We ran AM05 on Cs substituting for Rb (12-fold site) in Rb3CrH6 [Fm-3m] (1 in 12) and found that its total spin magnetic moment of the cell is 12 μB and its maximum local spin moment is 2.957 μB.
When the As_O defect in rhombohedral ScCuO2 (As doping level: 3.85%) is calculated with optPBE-vdW, the total spin magnetic moment of the cell is 0.998 μB and the maximum local spin moment is 0.167 μB.
When the V_Ta^{0} defect in Ta2CrS6 [C2/m, no. 12] (supercell of 36 atoms) is calculated with DFT-PBEsol, the total spin magnetic moment of the cell is 10.76 μB and the maximum local spin moment is 3.021 μB.
When the V_Zn^{0} defect in a sheet of ZnIn2S4 (supercell of 28 atoms) is calculated with BLYP (remark: doubtful: the moment doesn't fit the electron count, so bands are partly filled on this k-mesh), the total spin magnetic moment of the cell is 1.787 μB and the maximum local spin moment is 0.334 μB.
We ran DFT (r2SCAN) on the Nb_V defect in SrVO3 [P21/m, no. 11] (on 1 of 6 sublattice sites) and found that its total spin magnetic moment of the cell is 6 μB and its maximum local spin moment is 1.022 μB.
When the Li_Al defect in B3 AlSb (on 1 of 27 sublattice sites) is calculated with DFT-PBEsol (remark: doubtful: the moment doesn't fit the electron count, so bands are partly filled on this k-mesh), the total spin magnetic moment of the cell is 0.750 μB and the maximum local spin moment is 0.050 μB.
When the V_Ti^{0} defect (site 1 of 2) in ordered Zr0.25Ti0.75O2 [P-4m2, no. 115] (supercell of 48 atoms) is calculated with r²SCAN+D3(BJ)-ATM (remark: doubtful: the cell isn't fully relaxed), the total spin magnetic moment of the cell is 4 μB and the maximum local spin moment is 0.814 μB.
We ran hybrid DFT (HSE06) on a neutral As vacancy (next to 1 B) in Ga2B4As3Sb3 [P3m1] (36-atom cell) (remark: doubtful) and found that its total spin magnetic moment of the cell is 1 μB.
We ran DFT (r2SCAN) on a vanadium-for-silicon substitution in Cu2HgSiS2Se2 [C2, no. 5] (on 1 of 4 sublattice sites) and found that its total spin magnetic moment of the cell is 1 μB and its maximum local spin moment is 1.251 μB.
We ran DFT-PBEsol on the Re_Cu defect in stannite-type Cu2ZnSiTe4 (on 1 of 10 sublattice sites) (remark: doubtful: the moment doesn't fit the electron count, so bands are partly filled on this k-mesh) and found that its total spin magnetic moment of the cell is 1.5 μB and its maximum local spin moment is 0.602 μB.
When the Y_i^{0} defect in Y8CGe3Te4 [R-3m, no. 166] (supercell of 32 atoms) is calculated with DFT-PBEsol (remark: doubtful: the moment doesn't fit the electron count, so bands are partly filled on this k-mesh), the total spin magnetic moment of the cell is 0.657 μB and the maximum local spin moment is 0.093 μB.
When the Ti_Nb defect in ZrNb3O6 [R-3, no. 148] (on 1 of 12 sublattice sites) is calculated with DFT-PBEsol, the total spin magnetic moment of the cell is 1 μB and the maximum local spin moment is 0.218 μB.
We ran DFT (r2SCAN) on a neutral H interstitial in Na2TlBiI6 [R3] (30-atom cell) and found that its total spin magnetic moment of the cell is 1 μB and its maximum local spin moment is 0.441 μB.